Calculated properties

r2SCAN+rVV10 gives I4/mmm TiH2(101) on R-3m RbDyS2(0001) a shortest interatomic distance across the interface of 3.18 Å and an interface dipole (ID) of 2.41 eV.
r2SCAN+rVV10 predicts that P6/mmm BaAg5(11-21) on Fm-3m SrO(100) has a shortest interatomic distance across the interface of 2.45 Å and an interface dipole (ID) of 1.29 eV.
r2SCAN+rVV10 gives cubic copper(100) grown on cubic gadolinium titanate (100) a shortest interatomic distance across the interface of 1.94 Å and an interface dipole (ID) of 0.695 eV.
r2SCAN+rVV10 gives hexagonal cobalt(0001) grown on cubic lead fluoride (111) a shortest interatomic distance across the interface of 2.07 Å and an interface dipole (ID) of 1.05 eV.